Q: What does r2SCAN+rVV10 give for trigonal Mo8BS16Br3 (space group #147)?
A: The total magnetic moment per formula unit is 0.00 μB.

Task: estimate the r2SCAN+rVV10 result for orthorhombic Rh3SbTe (space group #63) (remark: the magnetic order is undecided).
Answer: total magnetic moment per formula unit 0.32 μB